{"formula": "Cd5MgS2Te4", "sg": "P3m1", "xc": "evGW0@PBEsol", "computed band gap [eV]": 0.92}